{"compound": "monoclinic In2GaAlO6", "space_group": "Cm", "method": "SevenNet-0 (machine-learned potential)", "volume of the unit cell [Å³]": 241.9, "number of formula units Z": 2}
{"compound": "tetragonal MoMnPt2", "space_group": "P4/mmm", "method": "r2SCAN", "unit cell volume [Å³]": 59.80, "number of atoms in the cell": 4, "volume per atom [Å³]": 14.95}